Simulation summary

triclinic MgMn₅O₉F [P1, No. 1] / r2SCAN+U / bulk modulus B0 74 GPa
SnS2 [Fd-3m] / phonons at Γ and the response to a field (r2SCAN) / zero-frequency dielectric constant ε(0) given to AMSET 12.6 / effective polar phonon energy 33 meV
tetragonal FeAu₂Rh [I4̄m2, No. 119], pressurized to 4 GPa / DFT-r2SCAN / minimum optical phonon frequency ω_min at the Γ point (imaginary modes negative) 118.3 cm-1
MnP-type NiSi [Pnma], dilute Rh solute / DFT-r2SCAN (remark: it replaces Ni; with a chemical potential of -0.85 eV for the replaced atom) / solution energy relative to the elemental solute -1.51 eV
Sr₂V₀.₁₂₅Sn₀.₈₇₅O₄ [I4/mmm, No. 139], randomly substituted solid solution / DFT-HSE06 / theoretical bandgap 3.22 eV
rhombohedral Ni₄Cu₃ [R3̄m, No. 166] / DFT-r2SCAN / rigidity modulus 81 GPa / elastic modulus (E) 214 GPa
Ba2SnTe2S2 [P21/m] / r2SCAN+rVV10 / rigidity modulus 16.0 GPa / elastic modulus (E) 40.9 GPa / Poisson's ratio 0.28 / theoretical density 5.09 g/cm^3 / K 30.5 GPa / AU 0.83
monoclinic Ba₂SnSbAs [P2₁/m, No. 11], conduction electrons / r2SCAN + SOC (remark: The undoped crystal's own electrons and holes change the coefficient by 10 μV/K or more up to 10¹⁸ per cm³ at 300 K, up to 10¹⁹ at 600 K and up to 10¹⁹ at 900 K, and the second set's often at heavier doping and lower temperature too. Those values hang on the gap, and on giving electrons and holes the same relaxation time. r2SCAN usually makes a gap too narrow. HSE06 gives these bands a gap of 0.28 eV) / largest ratio of power factor to scattering time at 300 K with a thermopower of at least 100 μV/K in magnitude 3.0 ×10¹⁰ W/(m K² s) / largest ratio of power factor to scattering time at 600 K with a thermopower of at least 100 μV/K in magnitude 9.1 ×10¹⁰ W/(m K² s) / largest ratio of power factor to scattering time at 900 K with a thermopower of at least 100 μV/K in magnitude 20 ×10¹⁰ W/(m K² s)